Computed values

compound & space group & theory & Sommerfeld constant γ from r2SCAN [mJ/(mol K²)] \\
\hline
cubic TiPtZn₂ & F-43m & r2SCAN with the coupling to phonons & 7.74 \\